Pt2Mg5 in Ibam; r2SCAN; elastic stiffness C44 20.8 GPa; elastic stiffness C55 19.5 GPa; elastic stiffness C66 47.3 GPa
AlScAgLiS4 in I-4, keeping the LiAgAlGaS4 lattice; PBEsol; elastic modulus C33 66.83 GPa; elastic modulus C44 12.57 GPa; Poisson's ratio νH in the Hill approximation 0.426; longitudinal sound speed in the polycrystalline material 4.942 km/s; isotropic aggregate VS 1.770 km/s; ΘD (elastic) 219.8 K
Mg2Pt3Ge in P63/mmc; r2SCAN; L* (CIELAB colour) 81; redness (a*) -5; CIE b* 13; colour coordinate C* (CIELAB) 14
MgTiAu4 in Cmmm; r2SCAN; elastic stiffness C11 244 GPa; elastic stiffness C12 114 GPa; elastic stiffness C13 51.9 GPa; elastic stiffness C22 235 GPa; elastic stiffness C23 119 GPa; elastic stiffness C33 235 GPa
SnGe3S4 in Pm, holes; r²SCAN with spin–orbit coupling (remark: The undoped crystal's own electrons and holes change the coefficient by 10 μV/K or more up to 10¹⁸ per cm³ at 900 K, and the second set's often at heavier doping and lower temperature too. Those values hang on the gap, and on giving electrons and holes the same relaxation time. r2SCAN usually makes a gap too narrow. HSE06 gives these bands a gap of 1.45 eV); 900 K Seebeck coefficient when doped to 1e+18 carriers per cubic centimeter 689 uV/K; 900 K Seebeck coefficient when doped to 1e+19 carriers per cubic centimeter 533 uV/K; 900 K Seebeck coefficient when doped to 1e+20 carriers per cubic centimeter 336 uV/K; 900 K Seebeck coefficient when doped to 1e+21 carriers per cubic centimeter 148 uV/K
TiPuKO5 in C2/c; r2SCAN; CBM effective mass 32.00 m₀
ZnAgF5 in P-1; r²SCAN shifted to the HSE06 gap; theoretical absorption edge offset above Eg 0.13 eV; photon energy hν at the 10 per micron onset of direct absorption 2.83 eV; direct absorption coefficient at 589 nm 0.00 per μm; ideal PCE at 0.5 μm absorber thickness (direct transitions only) 16.4 %
RbCdCO3F in P-6c2, p-type conduction; HSE06 with spin–orbit coupling (remark: The holes are so heavy that they may hop rather than move in bands, which the calculation assumes); 900 K Seebeck coefficient when doped to 1e+18 carriers per cubic centimeter 888 uV/K; 900 K Seebeck coefficient when doped to 1e+19 carriers per cubic centimeter 689 uV/K; 900 K Seebeck coefficient when doped to 1e+20 carriers per cubic centimeter 490 uV/K; 900 K Seebeck coefficient when doped to 1e+21 carriers per cubic centimeter 290 uV/K
BiNi3N in P4/mmm; r²SCAN+rVV10; density ρ 9.24 g/cm³; cohesive energy Ec 4.35 eV atom⁻¹
Ba8Pd2PtIn in P2/m; r2SCAN; avg. Bader charge (Ba) 0.94 e; avg. Bader charge (Pd) -1.78 e; avg. Bader charge (Pt) -1.93 e; avg. Bader charge (In) -2.07 e
Hf2ZnSrN4 in Cmcm; r²SCAN with spin–orbit coupling (remark: The undoped crystal's own electrons and holes change the coefficient by 10 μV/K or more up to 10¹⁸ per cm³ at 900 K, and the second set's often at heavier doping and lower temperature too. Those values hang on the gap, and on giving electrons and holes the same relaxation time. r2SCAN usually makes a gap too narrow. HSE06 gives these bands a gap of 1.57 eV); electrical conductivity per relaxation time σ/τ of the undoped material at 600 K 0.00036 ×10¹⁸ per Ω m s; electrical conductivity per relaxation time σ/τ of the undoped material at 900 K 0.019 ×10¹⁸ per Ω m s
ZnTi6C in R-3; r2SCAN; first-neighbor distance r(Ti–C) 2.07 Å; first-neighbor distance r(Ti–Zn) 2.89 Å
Al2SeS2 in I41md, electrons; HSE06 with spin–orbit coupling; 600 K Seebeck coefficient when doped to 1e+18 carriers per cubic centimeter -460 uV/K; 600 K Seebeck coefficient when doped to 1e+19 carriers per cubic centimeter -266 uV/K; 600 K Seebeck coefficient when doped to 1e+20 carriers per cubic centimeter -104 uV/K
Sr3O5C in I4/mcm, yttrium-on-strontium substitution, 8h position, fractional coordinates 0.18, 0.68, 0, optimal growth conditions for forming this defect; r²SCAN with HSE06 band edges; ΔHf (EF = E_VBM + Eg/2) 1.49 eV
Ti2Ba3S6 in I4/mmm, (001)-plane biaxial strain: -0.5%; MACE-MPA-0 (machine-learned potential) (remark: without LO-TO splitting); maximum zone-center phonon frequency (no LO-TO splitting) 317 cm^-1
In2ZnIr in P4_2/mnm, temperature: 600, bands: hse06, carriers: holes, doping: 19; AMSET without the carriers' screening of phonons (r²SCAN's bands fitted to HSE06's, with spin-orbit coupling); μh (AMSET, 600 K) 67 cm²/(V s); second-best-axis μp at 600 K computed with AMSET 78 cm²/(V s); Fröhlich scattering fraction for holes in the impurity-free crystal at 600 K 95 %; hole POP scattering rate at 600 K (undoped crystal) 44.4 per ps; AMSET carrier mobility at a p-type doping level of 10¹⁹ cm⁻³ and T = 600 K 60 cm²/(V s); electrical conductivity σ computed with AMSET for 10¹⁹ cm⁻³ hole doping at 600 K 103 S/cm
Ru7U4Ge6 in Im-3m; r2SCAN; avg. Bader charge (U) 1.53 e; avg. Bader charge (Ru) -0.55 e; avg. Bader charge (Ge) -0.37 e
Sc5Ir4Sn in P4/mmm, 193Ir Mössbauer spectrum; r2SCAN; average isomer shift relative to Ir metal 1.27 mm/s
AlIrTh in P-62m, 193Ir Mössbauer effect; r2SCAN; average isomer shift relative to Ir metal 1.76 mm/s
Pt2ZrHfLa2 in Ibam; r2SCAN; interband imaginary permittivity ε″ at 3 eV 10; interband imaginary permittivity ε″ at 5 eV 11
MgRbAsS3 in P2_1/m; r²SCAN+rVV10; first-neighbor distance r(As–S) 2.23 Å; first-neighbor distance r(Mg–S) 2.41 Å; first-neighbor distance r(Rb–S) 3.32 Å
fcc Cu(110) covered by orthorhombic Ni2Ge(100); r²SCAN+rVV10; ideal work of separation 3.01 J m⁻²; closest atomic contact across the interface 2.35 Å; Φ(Ni2Ge) − Φ(Cu) 0.296 eV
Sr2In5Al3 in P-4m2; r2SCAN; 5s-projected electron count per In site in the occupied bands 1.1; occupied In 5s band centre relative to EF -6.04 eV; 5p-projected electron count per In site in the occupied bands 2.3; occupied In 5p band centre relative to EF -3.21 eV; 3p-projected electron count per Al site in the occupied bands 2.4; occupied Al 3p band centre relative to EF -3.12 eV
Nb2As in Pmma; r2SCAN; avg. Bader charge (Nb) 0.71 e; avg. Bader charge (As) -1.43 e
AgTbSe2 in I4_1md; r2SCAN (remark: has imaginary modes; without LO-TO splitting); maximum zone-center phonon frequency (no LO-TO splitting) 186 cm^-1
IrBa2O5 in Pnma; r2SCAN; rms displacement of O along the a axis at 298 K 0.107 Å; rms displacement of O along the b axis at 298 K 0.097 Å; √⟨u_c²⟩ of O at 298 K 0.102 Å
WMoSi2C4 in P3m1; HSE06; lowest optical-branch frequency at the BZ center (negative for an imaginary mode) 70.41 cm^-1
Zn2Al2Sn in I4/mmm; r2SCAN; mean atomic volume 18.5 Å^3/atom
C14 WBe2 in P63/mmc; r2SCAN; electric field gradient Vzz at W -3.37 ×10²¹ V/m²; tungsten electric field gradient (EFG) asymmetry parameter 0.00
Hf2TeSH2Br2 in Pm; HSE06+D3; threshold energy for strong absorption (10 per micrometer) 2.723 eV; reflectivity R(λ = 589 nm) 23.47 %; optical constant n at 589 nm 2.880; Im(ñ) at 589 nm 0.000; optical constant n at 193 nm 2.358; Im(ñ) at 193 nm 1.724
AlPtScSi in Cmc2_1; r2SCAN; scandium 3d density of states at the Fermi energy per eV per scandium atom 0.49; platinum 5d density of states at the Fermi energy per eV per platinum atom 0.10; aluminum 3p density of states at the Fermi energy per eV per aluminum atom 0.13; silicon 3p density of states at the Fermi energy per eV per silicon atom 0.13
C12H18O2S in P-1; HSE06; theoretical smallest direct band-gap energy Eg,dir 5.25 eV; theoretical SOC-corrected band gap 5.22 eV